r2SCAN meta-GGA predicts that LaPdPtAl (space group #187) has an energy above the ground-state hull of 30 meV per atom, a cohesive energy Ec of 5.40 eV per atom, a density of states at the Fermi level of 0.47 per eV per atom, a bare Sommerfeld coefficient of 4.44 mJ/(mol K²), a theoretical density of 9.35 g cm⁻³ and a spin-orbit-corrected formation energy per atom of -1.055 eV per atom.
r2SCAN meta-GGA gives Ca2EuCu2O4Cl2 (space group #139) an energy above the ground-state hull of 28 meV per atom, a cohesive energy Ec of 4.80 eV per atom, a density of states at the Fermi level of 0.59 per eV per atom, a bare Sommerfeld coefficient of 15.2 mJ/(mol K²) and a theoretical density of 5.06 g cm⁻³.
r²SCAN+U gives Co2AlO4 (space group Imma) a heat capacity at constant volume (50 K) of 7.0 J/(mol K), a heat capacity at constant volume (100 K) of 30.8 J/(mol K), a heat capacity at constant volume (200 K) of 84.0 J/(mol K), a heat capacity at constant volume (298 K) of 119.7 J/(mol K), a heat capacity at constant volume (600 K) of 157.5 J/(mol K) and a heat capacity at constant volume (1000 K) of 168.0 J/(mol K).
r²SCAN+rVV10 predicts that Bi3In3S8 (space group #166) has an energy above the ground-state hull of 125 meV per atom, a cohesive energy Ec of 3.36 eV per atom, a density of states at the Fermi level of 0.22 per eV per atom, a bare Sommerfeld coefficient of 7.1 mJ/(mol K²), a theoretical density of 5.50 g cm⁻³ and a spin-orbit-corrected formation energy per atom of -0.422 eV per atom.
r2SCAN meta-GGA predicts that Ba4PdIn3 (space group #25) has an energy above the ground-state hull of 50 meV per atom, a cohesive energy Ec of 2.96 eV per atom, a density of states at the Fermi level of 0.87 per eV per atom, a bare Sommerfeld coefficient of 16.48 mJ/(mol K²) and a theoretical density of 5.31 g cm⁻³.
DFT (PBEsol) predicts that AuPb (space group #11) has a lowest Γ-point phonon frequency excluding acoustic modes (imaginary reported as negative) of 29.23 1/cm, an average linear thermal expansion coefficient at 300 K of 17.07 ppm/K, a mean Gruneisen parameter ⟨γ⟩ (300 K) of 2.135, a constant-pressure heat capacity (Cp) at 300 K of 51.64 J/(mol K) and an absolute entropy at 298.15 K of 113.60 J/(mol K).
r2SCAN meta-GGA gives Ca2RuOsO6 (space group #11) an energy above the ground-state hull of 23 meV per atom, a cohesive energy Ec of 5.60 eV per atom, a density of states at the Fermi level of 0.11 per eV per atom, a bare Sommerfeld coefficient of 2.7 mJ/(mol K²), a theoretical density of 6.77 g cm⁻³ and a spin-orbit-corrected formation energy per atom of -2.043 eV per atom.
r²SCAN+rVV10, harmonic predicts that AgPtAsS2 (space group #36) has a r2SCAN ratio of the top to the bottom of the first phonon gap (1 if gapless) of 1.09, a zero-point energy (ZPE) calculated with r2SCAN of 37.0 meV per atom and a r2SCAN vibrational entropy at 298 K of 161.0 J/(mol K).
r²SCAN+rVV10 gives MgH2P2O6·4H2O (space group #2) a vibrational entropy at 50 K of 21 J/(mol K), a vibrational entropy at 100 K of 76 J/(mol K), a vibrational entropy at 200 K of 191 J/(mol K), a vibrational entropy at 298 K of 294 J/(mol K), a vibrational entropy at 600 K of 543 J/(mol K) and a vibrational entropy at 1000 K of 766 J/(mol K).
DFT (PBEsol) predicts that niobium pentoxide (Nb2O5) (space group #12) (remark: doubtful: a label or description may not fit the structure that was computed) has a lowest Γ-point phonon frequency excluding acoustic modes (imaginary reported as negative) of 83.70 1/cm, an average linear thermal expansion coefficient at 300 K of -5.590 ppm/K, a mean Gruneisen parameter ⟨γ⟩ (300 K) of -0.185, a constant-pressure heat capacity (Cp) at 300 K of 131.39 J/(mol K) and an absolute entropy at 298.15 K of 153.44 J/(mol K). As measured, Nb2O5 (phase not stated) has a linear thermal expansion coefficient of 2.6 10⁻⁶/K and a heat capacity of 132.1 J/(mol K) (298 K). As measured, Nb2O5 (α, P2/m) has a standard entropy of 137.3 J/(mol K) (298 K).
r2SCAN meta-GGA gives Y2ZnSe (space group #166) an energy above the ground-state hull of 58 meV per atom, a cohesive energy Ec of 4.23 eV per atom, a density of states at the Fermi level of 0.51 per eV per atom, a bare Sommerfeld coefficient of 4.84 mJ/(mol K²) and a theoretical density of 5.43 g cm⁻³.
r2SCAN meta-GGA gives CaScSn (space group #129) an energy above the ground-state hull of 12 meV per atom, a cohesive energy Ec of 3.83 eV per atom, a density of states at the Fermi level of 0.16 per eV per atom, a bare Sommerfeld coefficient of 1.14 mJ/(mol K²), a theoretical density of 3.94 g cm⁻³ and a spin-orbit-corrected formation energy per atom of -0.708 eV per atom.
r2SCAN meta-GGA gives Sc2PdAl6 (space group #164) an energy above the ground-state hull of 94 meV per atom, a cohesive energy Ec of 4.26 eV per atom, a density of states at the Fermi level of 0.46 per eV per atom, a bare Sommerfeld coefficient of 9.72 mJ/(mol K²) and a theoretical density of 3.76 g cm⁻³.
r2SCAN meta-GGA predicts that TaMo2B4 (space group Immm) has an energy above the ground-state hull of 17 meV per atom, a cohesive energy Ec of 6.89 eV per atom, a density of states at the Fermi level of 0.33 per eV per atom, a bare Sommerfeld coefficient of 5.53 mJ/(mol K²), a theoretical density of 10.08 g cm⁻³ and a spin-orbit-corrected formation energy per atom of -0.599 eV per atom.
r2SCAN meta-GGA predicts that CuB2S4O16 (space group P-1) has a vibrational entropy at 50 K of 32 J/(mol K), a vibrational entropy at 100 K of 94 J/(mol K), a vibrational entropy at 200 K of 221 J/(mol K), a vibrational entropy at 298 K of 336 J/(mol K), a vibrational entropy at 600 K of 619 J/(mol K) and a vibrational entropy at 1000 K of 876 J/(mol K).
r2SCAN meta-GGA gives AgAu5Zn3 (space group #193) an energy above the ground-state hull of 18 meV per atom, a cohesive energy Ec of 2.88 eV per atom, a density of states at the Fermi level of 0.26 per eV per atom, a bare Sommerfeld coefficient of 5.49 mJ/(mol K²), a theoretical density of 14.52 g cm⁻³ and a spin-orbit-corrected formation energy per atom of -0.169 eV per atom.
r2SCAN meta-GGA gives Sc2Ru3Si5 (space group Ibam) an energy above the ground-state hull of 32 meV per atom, a cohesive energy Ec of 5.84 eV per atom, a density of states at the Fermi level of 0.14 per eV per atom, a bare Sommerfeld coefficient of 3.3 mJ/(mol K²) and a theoretical density of 5.79 g cm⁻³.
PBEsol+DMFT predicts that MoTi5ZrN7 (space group #160) has a Sommerfeld parameter γ of 18.05 mJ/(mol K²).
PBEsol+DMFT gives iron chromium sulfide (FeCr2S4) (space group #12) a Sommerfeld parameter γ of 20.230 mJ/(mol K²).
PBEsol+DMFT gives MoCo4Pt (space group #216) ((001) in-plane biaxial strain of +3%) a Sommerfeld parameter γ of 54.960 mJ/(mol K²).
PBEsol+DMFT predicts that CrIrTe (space group #63) (pressure: 2 GPa) has a Sommerfeld parameter γ of 3.402 mJ/(mol K²).
r2SCAN meta-GGA predicts that SrPd (space group #194) has an energy above the ground-state hull of 16 meV per atom, a cohesive energy Ec of 3.54 eV per atom, a density of states at the Fermi level of 0.41 per eV per atom, a bare Sommerfeld coefficient of 1.96 mJ/(mol K²) and a theoretical density of 5.74 g cm⁻³.
r²SCAN+rVV10 gives GeSiSe3 (space group #162) an energy above the ground-state hull of 86 meV per atom, a cohesive energy Ec of 3.71 eV per atom, a density of states at the Fermi level of 0.45 per eV per atom, a bare Sommerfeld coefficient of 5.30 mJ/(mol K²) and a theoretical density of 4.80 g cm⁻³.
r²SCAN+rVV10 gives EuBi3O4Br4 (space group #99) an energy above the ground-state hull of 3 meV per atom, a cohesive energy Ec of 3.93 eV per atom, a density of states at the Fermi level of 0.22 per eV per atom, a bare Sommerfeld coefficient of 6.2 mJ/(mol K²), a theoretical density of 7.76 g cm⁻³ and a spin-orbit-corrected formation energy per atom of -1.542 eV per atom.